SevenNet-l3i5 (machine-learned potential) predicts that ordered Ba0.25Sr0.75ZrO3 [#6] has a unit cell volume (20 atoms) of 292.3 Å³ and a volume per atom of 14.61 Å³.